## Sc11Ir4 (Fm-3m)
r2SCAN results
E_form: -0.7 eV/atom

## FeB-type ThSi
revTPSS results
E_form: -0.8 eV/atom
measured: formation enthalpy = -126 kJ/mol (298 K)

## V9O22 (vanadium oxide) (P21/m, no. 11)
r2SCAN+U results
E_form: -2.3 eV/atom

## Sc4SSe3Te2 (R3m, no. 160)
r2SCAN+D3(BJ) results
E_form: -1.8 eV/atom

## SrY2Sc2HfO12 (Cm, no. 8)
r2SCAN results
E_form: -3.1 eV/atom

## SrAu3Be (P4/nmm)
r2SCAN results
E_form: -0.5 eV/atom

## InZr2C MAX phase
revPBE+D3 results
E_form: -0.8 eV/atom

## Mn7Se8 (manganese selenide) (C2/m, no. 12)
r2SCAN results
E_form: -0.9 eV/atom